{"formula": "orthorhombic ZnGeAs2", "sg": "Pmc21", "xc": "r2SCAN+rVV10", "total magnetic moment per atom [Bohr magnetons per atom]": 0.0}